Simulation summary

According to r²SCAN+U, NpPbNa₂Br₈ (P2/m) has a nearest-neighbour bond length d(Np–Br) of 2.77 Å, a nearest-neighbour bond length d(Na–Br) of 2.85 Å and a nearest-neighbour bond length d(Pb–Br) of 2.92 Å. At the DFT (r2SCAN) level, GaNb₃CN (P3̄m1) shows a n(C 2p) per atom summed over filled states of 3.2, a carbon 2p band centre (filled states only, Fermi level at zero) of -4.66 eV, a n(N 2p) per atom summed over filled states of 4.0 and a nitrogen 2p band centre (filled states only, Fermi level at zero) of -6.61 eV. At the DFT (r2SCAN) level, ilmenite sodium bismuthate(V) shows an rms thermal displacement of Na atoms parallel to c at 298 K of 0.116 Å, an rms thermal displacement of Na atoms normal to the c axis at 298 K of 0.118 Å, an rms thermal displacement of Bi atoms parallel to c at 298 K of 0.093 Å, an rms thermal displacement of Bi atoms normal to the c axis at 298 K of 0.074 Å, an rms thermal displacement of O atoms parallel to c at 298 K of 0.103 Å and an rms thermal displacement of O atoms normal to the c axis at 298 K of 0.098 Å. According to DFT (r2SCAN), TiMgN₂ (R3̄m) has a modulus of rigidity (G) of 170 GPa and a Young's modulus of 405 GPa.